Crystal, Symmetry, Method, ΔE_hull [meV atom⁻¹], Crystal binding energy relative to isolated atoms [eV atom⁻¹], N(EF) [per eV per atom], Sommerfeld parameter γ from the bare DOS at EF [mJ/(mol K²)], Crystallographic density Dx [g/cc]
Zr5RuRh2, #55, r2SCAN, 80, 6.25, 0.82, 15.52, 8.47